Ta₂Ni(110) on a ThS₂(001) substrate
functional: r2SCAN+rVV10
remark: this method failed a lab check: work of separation
ideal work of separation (W_sep): 2.79 J/m^2

GaGePb (R3̄m, No. 166)
functional: MACE-MPA-0 (machine-learned potential)
remark: without LO-TO splitting
maximum zone-center phonon frequency (no LO-TO splitting): 214 cm⁻¹